Computed values

When monoclinic BaBOF₃ in P2₁/c is calculated with GW (G0W0 from r2SCAN), the computed band gap is 11.1 eV. When Li6NBr3 in Ibca is calculated with HSE, the computed band gap is 3.5 eV. We ran r²SCAN on tetragonal Zr₅Co₄Pt in P4/mmm and found that its computed band gap is 0.0 eV. We ran r2SCAN+SOC on orthorhombic YScPdCu in Amm2 and found that its computed band gap is 0.0 eV. We ran HSE on rhombohedral LaEuTe₂ in R-3m and found that its computed band gap is 0.0 eV. We ran HSE on the (100) surface of KRh2As2 in I4/mmm (7.9 Å film) and found that its computed band gap is 0.0 eV. When HfZrTa2Ge2 in I4mm (+0.5% uniaxial strain along [110]) is calculated with HSE, the computed band gap is 0.0 eV. We ran sX-LDA on hcp copper ((0001) plane strained biaxially by +1.5%) and found that its computed band gap is 0.0 eV. In experiments on unstrained Cu (phase not stated), the band gap is 0 eV (a metal, no gap). When ZnO in P63mc (+1% biaxial strain in the (11-20) plane) is calculated with r2SCAN0, the computed band gap is 3.4 eV. As measured, unstrained ZnO (phase not stated) has a band gap of 3.4 eV (bulk, experimental value). When rhombohedral CeInSe₂ in R-3m is calculated with HSE, the computed band gap is 1.5 eV. When the (10-10) facet of trigonal MgCd₂Zn₃S₆ in P31m (17.6 Å thick layer) is calculated with LAK, the computed band gap is 2.9 eV. We ran DD-RSH-CAM on rhombohedral UO₂Cl₂ (uranyl chloride) in R-3m and found that its computed band gap is 5.8 eV.